Computed values

* Immm LiC(011) on I-42d AgAlS2(101): r2SCAN+rVV10 with HSE06 band edges barrier height for holes going from the film to the substrate -1.25 eV, barrier height for electrons going from the substrate to the film 0.206 eV